Computed values

Ba3La4O9 [R3]
functional: r2SCAN meta-GGA
energy above hull: 55 meV/atom
cohesive energy: 6.26 eV/atom
density: 5.83 g/cm³